- scheelite-type NaO$_{4}$I: PBE+D4 unit cell volume 349.7 Å³, number of atoms in the cell 24
- C17H20N2O (space group P1): r2SCAN+rVV10 cell volume (Z = 1) 343.6 Å³, volume per atom 8.590 Å³
- Mn$_{3}$B (space group Cmcm, #63): r2SCAN unit cell volume 172.2 Å³, number of formula units Z 4
- NbTiSi$_{4}$ (space group Amm2, #38): LDA volume of the unit cell (12 atoms) 168.4 Å³
- Rb3Mn2As2Cl (space group Cmcm): r2SCAN+rVV10 unit cell volume 953.3 Å³, number of formula units Z 4
- Ba$_{2}$TiNbO$_{6}$ (space group P4/mmm, #123): PBE cell volume (10 atoms) 135.7 Å³
- NiPdSi$_{2}$ (space group Pmc2$_{1}$, #26): PET-OMat-S (machine-learned potential) volume of the unit cell (8 atoms) 108.3 Å³
- KAuC$_{2}$N$_{2}$ (space group R$\bar{3}$, #148): SevenNet-0 (machine-learned potential) volume of the unit cell (hexagonal axes, 54 atoms) 1312 Å³